DFT results

NdSmO3 (Cmc21) / r2SCAN / unit cell volume (Z = 4): 308.8 Å³
Ni3Cu3Ga2 (Pmmm) / PET-OMat-S (machine-learned potential) / unit cell volume (Z = 1): 95.11 Å³ / volume per atom: 11.89 Å³
As2Cu2La (No. 164) / MACE-MPA-0 (machine-learned potential) / volume of the unit cell: 102.1 Å³ / number of atoms in the cell: 5 / volume per atom: 20.42 Å³
AlMgPdPt (No. 216) / SCAN+rVV10 / conventional cell volume (Z = 4): 228.9 Å³ / volume per atom: 14.30 Å³
C3O2Zr6 (No. 12) / r2SCAN / cell volume V: 303.2 Å³ / number of formula units Z: 2
CY3 (No. 166) / PBEsol / unit cell volume (hexagonal axes, Z = 3): 294.8 Å³
HgTe3Zn2 (No. 9) / r2SCAN+rVV10 / conventional cell volume (Z = 4): 722.2 Å³
SRO (No. 11) / r2SCAN / unit cell volume (Z = 2): 130.8 Å³
O7S2Ti3Y2 (No. 38) / HSE06 / volume of the conventional unit cell (28 atoms): 392.6 Å³ / volume per atom: 14.02 Å³
CoMgTi2 (No. 216) / PET-OMat-S (machine-learned potential) / cell volume V (16 atoms): 245.3 Å³ / volume per atom: 15.33 Å³
Au2Ti3V3 (No. 155) / r2SCAN / volume of the unit cell (hexagonal axes, Z = 3): 374.2 Å³
Zr3Al2 (P42/mnm) / r2SCAN / unit cell volume: 409.4 Å³ / number of formula units Z: 4
InGaN2 (Cm) / PBEsol / volume of the unit cell: 427.5 Å³ / number of atoms in the cell: 32
HfZrNb3MoN6 (Amm2) / PET-OMAD-S (machine-learned potential) / unit cell volume (Z = 2): 256.3 Å³
HfSnSe3Te (P3m1) / rVV10 / unit cell volume (6 atoms): 167.4 Å³
Co4HgSc3 (No. 166) / PBEsol / cell volume (hexagonal axes, 24 atoms): 345.3 Å³
SrCuAs (P63/mmc) / PBEsol / unit-cell volume: 130.5 Å³ / number of atoms in the cell: 6
CrHLiO7P2 (No. 2) / r2SCAN+U / unit-cell volume (Z = 2): 264.2 Å³
Cr2Ni13 (No. 2) / r2SCAN / cell volume V (15 atoms): 162.0 Å³ / volume per atom: 10.80 Å³
Sc4Pt2Ag (R-3m) / SevenNet-0 (machine-learned potential) / cell volume (hexagonal axes, 21 atoms): 425.9 Å³
Ni4Si6Zr3 (No. 139) / PBE / conventional cell volume: 381.7 Å³ / number of atoms in the cell: 26
Ti3VN5 (Cm) / PBEsol / unit cell volume: 175.0 Å³ / number of atoms in the cell: 18 / volume per atom: 9.720 Å³
AsIn2Sb2Sc (No. 187) / r2SCAN+D3(BJ) / unit cell volume: 202.9 Å³ / number of atoms in the cell: 6
La2Ru3Zn (No. 166) / r2SCAN / cell volume (hexagonal axes): 341.6 Å³ / number of formula units Z: 3